Computed values

Within PET-OMAD-S (machine-learned potential), Y3Ru2Cd [P4/mmm] is found to have a unit-cell volume (Z = 1) of 125.6 Å³. Within MACE-MPA-0 (machine-learned potential), Fe6C3N2 [R-3m] (remark: doubtful: it relaxed to a cell whose proportions differ from the given one's by over 8%) is found to have a unit-cell volume (hexagonal axes) of 309.5 Å³, a number of atoms in the cell of 33 and a volume per atom of 9.378 Å³. tetragonal PbCdSnCl₆ [P4₂nm] was studied in r2SCAN+rVV10, where its conventional cell volume equals 533.2 Å³ and its number of atoms in the cell equals 18. Within r²SCAN, hexagonal TiV₂B₄C [P6₃/mmc] is found to have a unit cell volume of 133.6 Å³ and a number of atoms in the cell of 16. pyrochlore lead pyrotantalate [Fd3̄m] was studied in PET-MAD-S 1.6 (machine-learned potential), where its cell volume (Z = 8) equals 1233 Å³. orthorhombic Sc₃CoAs₂ [Pnma] was studied in r²SCAN, where its unit-cell volume equals 433.2 Å³, its number of formula units Z equals 4 and its volume per atom equals 18.05 Å³. tetragonal ThWO₂N₂ [I4₁] was studied in r2SCAN+rVV10, where its unit cell volume (Z = 4) equals 326.2 Å³. rhombohedral ZnLaLuSiO₆ [R3] was studied in BEEF-vdW, where its unit cell volume (hexagonal axes) equals 340.9 Å³, its number of atoms in the cell equals 30 and its volume per atom equals 11.36 Å³. Within GGA-PBEsol, cubic PdAg₂Sn [Fm3̄m] is found to have a unit-cell volume of 277.0 Å³ and a number of formula units Z of 4. Within GGA-PBE, monoclinic PbGe₂SiO₈ [C2] is found to have a volume of the unit cell (24 atoms) of 390.7 Å³ and a volume per atom of 16.28 Å³. orthorhombic Fe₆OF₁₁ [Amm2] was studied in r2SCAN+U, where its unit cell volume equals 431.6 Å³, its number of atoms in the cell equals 36 and its volume per atom equals 11.99 Å³. Within r²SCAN, orthorhombic BaSrGeO₄ [P2₁2₁2₁] is found to have a volume of the unit cell (28 atoms) of 439.0 Å³. Within GGA-PBEsol, ScZrIn [Cmcm] is found to have a volume of the conventional unit cell (Z = 4) of 261.1 Å³. HfGeN2 [P4/mmm] was studied in GGA-PBEsol, where its cell volume (Z = 1) equals 46.24 Å³. Within r2SCAN+SOC, Pb2Sn2SSe3 [Pmm2] is found to have a unit cell volume (8 atoms) of 223.0 Å³. cubic RuPtAgTa [F4̄3m] was studied in GGA-PBEsol, where its unit cell volume (16 atoms) equals 247.6 Å³.